| Formula | Symmetry | Theory | me* [mₑ] |
|---|---|---|---|
| KCaMnBr5 | #15 | r2SCAN+U+rVV10 | 2.60 |